Computed values

MnCu8Ga2 [C2/m]
functional: r²SCAN
energy above hull (E_hull): 46 meV per atom
atomization energy per atom: 3.70 eV atom⁻¹
DOS at the Fermi level: 0.27 per eV per atom
unrenormalized Sommerfeld coefficient γ_0: 7.0 mJ/(mol K²)
ρ: 8.61 g cm⁻³

orthorhombic SrEuW4O12 [Pmm2]
functional: r2SCAN+U
energy above hull (E_hull): 72 meV per atom
DOS at the Fermi level: 0.10 per eV per atom
unrenormalized Sommerfeld coefficient γ_0: 4.1 mJ/(mol K²)
ρ: 8.16 g cm⁻³
density of states at the Fermi energy including spin-orbit interaction: 0.13 per eV per atom

tetragonal CaY2CSb [P4/mmm]
functional: r²SCAN
energy above hull (E_hull): 87 meV per atom
atomization energy per atom: 4.85 eV atom⁻¹
DOS at the Fermi level: 0.39 per eV per atom
unrenormalized Sommerfeld coefficient γ_0: 4.60 mJ/(mol K²)
ρ: 4.97 g cm⁻³
ΔE_f with SOC: -0.752 eV atom⁻¹

Sr2YScSe4 [P2/m]
functional: r2SCAN+rVV10
energy above hull (E_hull): 57 meV per atom
atomization energy per atom: 5.02 eV atom⁻¹
DOS at the Fermi level: 0.44 per eV per atom
unrenormalized Sommerfeld coefficient γ_0: 8.32 mJ/(mol K²)
ρ: 5.09 g cm⁻³

Y3AgAu2In3 [P-62m]
functional: r²SCAN
energy above hull (E_hull): 0.0 meV per atom
atomization energy per atom: 4.02 eV atom⁻¹
DOS at the Fermi level: 0.33 per eV per atom
unrenormalized Sommerfeld coefficient γ_0: 7.11 mJ/(mol K²)
ρ: 8.99 g cm⁻³
ΔE_f with SOC: -0.788 eV atom⁻¹

orthorhombic AuZn4Ga [Imma]
functional: r²SCAN
energy above hull (E_hull): 54 meV per atom
atomization energy per atom: 2.09 eV atom⁻¹
DOS at the Fermi level: 0.25 per eV per atom
unrenormalized Sommerfeld coefficient γ_0: 3.48 mJ/(mol K²)
ρ: 9.46 g cm⁻³
ΔE_f with SOC: -0.072 eV atom⁻¹

tetragonal RhPtIn2 [P4/mmm]
functional: r²SCAN
energy above hull (E_hull): 82 meV per atom
atomization energy per atom: 4.47 eV atom⁻¹
DOS at the Fermi level: 0.37 per eV per atom
unrenormalized Sommerfeld coefficient γ_0: 3.48 mJ/(mol K²)
ρ: 12.83 g cm⁻³
ΔE_f with SOC: -0.467 eV atom⁻¹

Ca3Ni4As4 [Pmmm]
functional: r²SCAN
energy above hull (E_hull): 34 meV per atom
atomization energy per atom: 4.10 eV atom⁻¹
DOS at the Fermi level: 0.50 per eV per atom
unrenormalized Sommerfeld coefficient γ_0: 12.9 mJ/(mol K²)
ρ: 5.61 g cm⁻³

triclinic CsAg2ZrCl8 [P-1]
functional: r2SCAN+rVV10
energy above hull (E_hull): 85 meV per atom
atomization energy per atom: 3.50 eV atom⁻¹
DOS at the Fermi level: 0.26 per eV per atom
unrenormalized Sommerfeld coefficient γ_0: 7.2 mJ/(mol K²)
ρ: 3.70 g cm⁻³

hexagonal CoIr [P-6m2]
functional: r²SCAN
energy above hull (E_hull): 11 meV per atom
atomization energy per atom: 5.91 eV atom⁻¹
DOS at the Fermi level: 0.72 per eV per atom
unrenormalized Sommerfeld coefficient γ_0: 3.40 mJ/(mol K²)
ρ: 16.17 g cm⁻³
ΔE_f with SOC: 0.001 eV atom⁻¹

tetragonal Y4ScPd5 [P4/mmm]
functional: r²SCAN
energy above hull (E_hull): 35 meV per atom
atomization energy per atom: 4.98 eV atom⁻¹
DOS at the Fermi level: 0.60 per eV per atom
unrenormalized Sommerfeld coefficient γ_0: 14.0 mJ/(mol K²)
ρ: 7.48 g cm⁻³

orthorhombic Ca3Ga9Al2 [Immm]
functional: r²SCAN
energy above hull (E_hull): 53 meV per atom
atomization energy per atom: 3.17 eV atom⁻¹
DOS at the Fermi level: 0.32 per eV per atom
unrenormalized Sommerfeld coefficient γ_0: 10.6 mJ/(mol K²)
ρ: 4.88 g cm⁻³

tetragonal Rh2IrO6 [P42/mnm]
functional: r²SCAN
energy above hull (E_hull): 0.0 meV per atom
atomization energy per atom: 4.87 eV atom⁻¹
DOS at the Fermi level: 0.44 per eV per atom
unrenormalized Sommerfeld coefficient γ_0: 9.45 mJ/(mol K²)
ρ: 8.72 g cm⁻³
ΔE_f with SOC: -0.995 eV atom⁻¹

tetragonal VFeRh4Zn2 [P4/mmm]
functional: r²SCAN
energy above hull (E_hull): 0.0 meV per atom
atomization energy per atom: 4.72 eV atom⁻¹
DOS at the Fermi level: 0.21 per eV per atom
unrenormalized Sommerfeld coefficient γ_0: 4.00 mJ/(mol K²)
ρ: 10.13 g cm⁻³

rhombohedral Ag4Ga3 [R-3]
functional: r²SCAN
energy above hull (E_hull): 76 meV per atom
atomization energy per atom: 2.79 eV atom⁻¹
DOS at the Fermi level: 0.28 per eV per atom
unrenormalized Sommerfeld coefficient γ_0: 4.69 mJ/(mol K²)
ρ: 8.78 g cm⁻³

tetragonal ScZrTe [P4/nmm]
functional: r²SCAN
energy above hull (E_hull): 68 meV per atom
atomization energy per atom: 4.82 eV atom⁻¹
DOS at the Fermi level: 0.65 per eV per atom
unrenormalized Sommerfeld coefficient γ_0: 4.59 mJ/(mol K²)
ρ: 6.40 g cm⁻³
ΔE_f with SOC: -0.818 eV atom⁻¹

tetragonal Ba5Ga2As [I4/mcm]
functional: r²SCAN
energy above hull (E_hull): 35 meV per atom
atomization energy per atom: 2.98 eV atom⁻¹
DOS at the Fermi level: 0.45 per eV per atom
unrenormalized Sommerfeld coefficient γ_0: 8.48 mJ/(mol K²)
ρ: 4.88 g cm⁻³

tetragonal Zr2Ti2In [I4/mmm]
functional: r²SCAN
energy above hull (E_hull): 87 meV per atom
atomization energy per atom: 4.75 eV atom⁻¹
DOS at the Fermi level: 1.06 per eV per atom
unrenormalized Sommerfeld coefficient γ_0: 12.55 mJ/(mol K²)
ρ: 6.37 g cm⁻³

rhombohedral Ti2PdCu2Zn2 [R-3m]
functional: r²SCAN
energy above hull (E_hull): 82 meV per atom
atomization energy per atom: 3.71 eV atom⁻¹
DOS at the Fermi level: 0.31 per eV per atom
unrenormalized Sommerfeld coefficient γ_0: 5.11 mJ/(mol K²)
ρ: 7.86 g cm⁻³

hexagonal Zr3Co2Ga4 [P-6]
functional: r²SCAN
energy above hull (E_hull): 0.0 meV per atom
atomization energy per atom: 4.79 eV atom⁻¹
DOS at the Fermi level: 0.43 per eV per atom
unrenormalized Sommerfeld coefficient γ_0: 9.00 mJ/(mol K²)
ρ: 7.69 g cm⁻³

monoclinic MgPd2Ag6 [C2/m]
functional: r²SCAN
energy above hull (E_hull): 35 meV per atom
atomization energy per atom: 3.18 eV atom⁻¹
DOS at the Fermi level: 0.27 per eV per atom
unrenormalized Sommerfeld coefficient γ_0: 5.67 mJ/(mol K²)
ρ: 9.80 g cm⁻³

rhombohedral La2Pt7 [R-3m]
functional: r²SCAN
energy above hull (E_hull): 0.0 meV per atom
atomization energy per atom: 6.25 eV atom⁻¹
DOS at the Fermi level: 0.85 per eV per atom
unrenormalized Sommerfeld coefficient γ_0: 18.00 mJ/(mol K²)
ρ: 15.85 g cm⁻³
ΔE_f with SOC: -0.933 eV atom⁻¹

monoclinic YCo3P2 [C2/m]
functional: r²SCAN
energy above hull (E_hull): 44 meV per atom
atomization energy per atom: 5.03 eV atom⁻¹
DOS at the Fermi level: 0.37 per eV per atom
unrenormalized Sommerfeld coefficient γ_0: 5.22 mJ/(mol K²)
ρ: 7.04 g cm⁻³

tetragonal Mg2Ag9Ga [P4/mmm]
functional: r²SCAN
energy above hull (E_hull): 14 meV per atom
atomization energy per atom: 2.75 eV atom⁻¹
DOS at the Fermi level: 0.26 per eV per atom
unrenormalized Sommerfeld coefficient γ_0: 7.2 mJ/(mol K²)
ρ: 8.72 g cm⁻³